Calculated properties

Within TPSS, B2 SiRu is found to have a volume of the conventional unit cell of 24.94 Å³ and a number of atoms in the cell of 2.
Within vdW-DF-cx, SrPbPI in Pmm2, #25 is found to have a conventional cell volume (4 atoms) of 173.7 Å³ and a volume per atom of 43.43 Å³.
Within WC, CaLa2InS in P4/mmm, #123 is found to have a unit cell volume (5 atoms) of 156.4 Å³ and a volume per atom of 31.27 Å³.
Within PET-OMat-S (machine-learned potential), Ba4ZnCuO6 in C2/m, #12 is found to have a volume of the conventional unit cell (Z = 2) of 431.9 Å³ and a volume per atom of 18.00 Å³.